Calculated properties

- rhombohedral Ni3Zr8IrN8Se8 in R-3m: DFT-r2SCAN unit-cell volume (hexagonal axes) 1321 Å³, number of formula units Z 3
- hexagonal LiF·3H2O in P6322: r²SCAN+rVV10 volume of the unit cell 178.9 Å³, number of formula units Z 2
- tetragonal Ca3SnO in P4/mmm: DFT-r2SCAN conventional cell volume (5 atoms) 112.5 Å³
- Ti2CO in R-3m: DFT-PBEsol unit cell volume (hexagonal axes) 117.3 Å³, number of atoms in the cell 12
- Na2CuCl3 in I4/mmm: DFT-r2SCAN volume of the unit cell 237.4 Å³, number of formula units Z 2, volume per atom 19.78 Å³
- hexagonal Sc3MgB8 in P6/mmm: DFT-r2SCAN cell volume V (Z = 1) 119.3 Å³
- monoclinic NaMgCuSe2 in P2/c: MS-B86bl unit-cell volume (Z = 2) 248.2 Å³
- B2 ruthenium monoaluminide: DFT-PBEsol unit cell volume (Z = 1) 26.36 Å³
- tetragonal BaMgPt2Al in I-4m2: PET-OMAD-S (machine-learned potential) volume of the conventional unit cell 212.6 Å³, number of formula units Z 2
- rhombohedral LuBiO3 in R-3: DFT-r2SCAN unit cell volume (hexagonal axes, 30 atoms) 446.4 Å³, volume per atom 14.88 Å³
- Mn4BAs2 in P-62m: DFT-PBE volume of the unit cell (Z = 3) 262.5 Å³
- tetragonal Pt4NbW3 in I4/mmm: r²SCAN+D3(BJ) unit cell volume 244.7 Å³, number of atoms in the cell 16